Calculated properties

We ran HSE06 + spin-orbit coupling on holes in AgAlSiSe4 (space group I-4) and found that its S (300 K, doping 1e+18 cm⁻³) is 620 μV/K, its S (300 K, doping 1e+19 cm⁻³) is 424 μV/K, its S (300 K, doping 1e+20 cm⁻³) is 237 μV/K and its S (300 K, doping 1e+21 cm⁻³) is 91 μV/K.
We ran DFT-r2SCAN on the barium scandium oxide Ba3Sc2O6 (space group #139) and found that its atomic volume is 17 Å³/atom.